{"compound": "Sn2Sc5Ge2", "space_group": "Cmce", "method": "r2SCAN", "mean Bader atomic volume of scandium [Å3]": 12.4, "mean Bader atomic volume of tin [Å3]": 38.4, "mean Bader atomic volume of germanium [Å3]": 29.6}
{"compound": "PtRh5Y6", "space_group": "Cmmm", "method": "r2SCAN", "mean Bader atomic volume of yttrium [Å3]": 14.5, "mean Bader atomic volume of rhodium [Å3]": 25.4, "mean Bader atomic volume of platinum [Å3]": 27.6}
{"compound": "C3H8NO6PZn", "space_group": "P21/c", "method": "r2SCAN+rVV10", "mean Bader atomic volume of nitrogen [Å3]": 11.5, "mean Bader atomic volume of hydrogen [Å3]": 4.3, "mean Bader atomic volume of zinc [Å3]": 10.7, "mean Bader atomic volume of carbon [Å3]": 7.0, "mean Bader atomic volume of phosphorus [Å3]": 2.8, "mean Bader atomic volume of oxygen [Å3]": 16.2}
{"compound": "InRh5Sc2B2", "space_group": "P4/mbm", "method": "r2SCAN", "mean Bader atomic volume of scandium [Å3]": 10.1, "mean Bader atomic volume of rhodium [Å3]": 17.5, "mean Bader atomic volume of indium [Å3]": 15.4, "mean Bader atomic volume of boron [Å3]": 7.6}